Computed values

Task: estimate the r2SCAN+U result for B2NiO6Sn in R-3.
Answer: volume 9 Å³ per atom

Task: estimate the r2SCAN+rVV10 result for C10H10Cl3MnN2O in P-1.
Answer: nearest neighbours (H–O) 0.97 Å, nearest neighbours (H–C) 1.08 Å, nearest neighbours (N–C) 1.34 Å, nearest neighbours (N–Mn) 2.06 Å, nearest neighbours (H–Cl) 2.13 Å and nearest neighbours (Mn–Cl) 2.22 Å

Q: What does r2SCAN+U give for Fe32O35 in P1?
A: The density is 5.55 g/cm³ and the energy above competing phases is 47 meV/atom.

Task: estimate the DFT-HSE06 result for C4SSr5 in Cm.
Answer: calculated band gap 0.0 eV

Task: estimate the HSE06+D3 result for HgMgTe2 in I-42d.
Answer: calculated band gap 1.8 eV

Q: What does DFT-HSE06 give for beta-HfMo2O8 in C2/c?
A: The calculated band gap is 4.4 eV.

Task: estimate the DFT-r2SCAN result for NbPd2 in Immm.
Answer: resistivity rise at 300 K 0.36 % per K, resistivity at 77 K 1.9 μΩ cm, resistivity of 8nm wire along best of three axes at 300 K 16 μΩ cm, current weighted mean free path at 300 K 8.0 nm, Drude lifetime at 300 K 11 fs and electronic thermal conductivity by Wiedemann Franz at 300 K 59 W/(m K)

Q: What does DFT-HSE06 give for FeSbO2F2 in C2/c?
A: The calculated least direct gap is 2.38 eV and the calculated band gap with spin-orbit coupling is 2.32 eV.

Task: estimate the MN12-SX result for ZnAgAsO4 in Cmcm.
Answer: calculated smallest direct gap 3.114 eV

Q: What does DFT-r2SCAN give for Cu2In2Ti3 in Cmmm?
A: The log moment slope with log volume is 1.16 and the hydrostatic bulk modulus is 112 GPa.

Task: estimate the DFT-r2SCAN result for Ba5LiNb4O15 in R-3m.
Answer: bulk modulus 132 GPa

Q: What does DFT-HSE06 give for CsZn4P2As in P4/mmm (remark: without LO-TO splitting)?
A: The highest zone-center phonon is 310 cm⁻¹.

Q: What does DFT-r2SCAN give for BPd6Sr2Zn in R-3m?
A: The field gradient Vzz (B) is -0.27 ×10²¹ V/m², the field gradient's asymmetry (B) is 0.00, the quadrupole coupling size (B) is 0.262 MHz and the highest NQR line (B) is 0.131 MHz.

Task: estimate the PET-OMAD-S (machine-learned potential) result for AlAs4In3 in P3m1 (under biaxial strain of -0.75% in the (0001) plane).
Answer: lowest optical phonon at the zone centre (negative if imaginary) 34.88 cm⁻¹

Task: estimate the DFT-r2SCAN result for Ni4RuAl5 in P4/mmm.
Answer: unscreened plasma energy of free electrons 5.44 eV, least unscreened plasma energy over polarisations 4.15 eV, lowest plasmon 19.96 eV, plasmonic quality −ε1/ε2 at 633 nm 0.04, sunlight absorbed by an opaque piece 39 % and daylight through a 10 nm film 35 %

Task: estimate the DFT-r2SCAN result for Zr8Pd3Au in P4/mmm.
Answer: mean Bader charge (Pd) -1.55 e and mean Bader charge (Au) -1.50 e

Task: estimate the PBEsol, at 300 K with vibrations result for A15 IrMo3.
Answer: volume at 300 K with vibrations by PBEsol 15.18 Å³ per atom

Q: What does r2SCAN+rVV10 give for ErK2PuTe4 in P2/m?
A: The sizes of spin moments without 4f moments (with spin-orbit coupling, Pu) is 4.79 μB.

Q: What does DFT-r2SCAN give for GaPdZr in P6_3/mmc?
A: The quadrupole coupling size (Pd) is 155 MHz, the highest NQR line (Pd) is 46.5 MHz, the field gradient Vzz (Ga) is 10.6 ×10²¹ V/m², the field gradient's asymmetry (Ga) is 0.00, the quadrupole coupling size (Ga) is 44.0 MHz and the highest NQR line (Ga) is 22.0 MHz.

Q: What does DFT-r2SCAN give for Y2Al3Sn4 in Cmce?
A: The calculated band gap is 0.0 eV.

Task: estimate the DFT-HSE06 result for cubic B7ClNi3O13 boracite.
Answer: electronic permittivity 3.23, refractive index 1.80, birefringence 0.000, reflectance below the gap 0.081 and electronic polarisability 21.9 Å³ per formula unit

Q: What does DFT-r2SCAN give for the (11-20) surface of Pb4CdS3Se2 in R3m (4.2 Å film)?
A: The surface electron affinity is 3.0 eV.

Task: estimate the r2SCAN shifted to the HSE06 gap result for K2Li2PaS4 in C2/m.
Answer: refractive index at long wavelengths 2.01, electronic permittivity 4.06, refractive index at 589 nm 2.09, birefringence at long wavelengths 0.090, birefringence at 589 nm 0.106 and onset of direct absorption at 1 per μm 2.55 eV

Task: estimate the DFT-r2SCAN result for Cl6GeNa2Sr in R3.
Answer: lowest optical phonon at the zone centre (negative if imaginary) 72.42 cm⁻¹, mean electronic relative permittivity 3.010, long-wavelength refractive index (mean over directions) 1.735 and birefringence (extraordinary less ordinary index) -0.003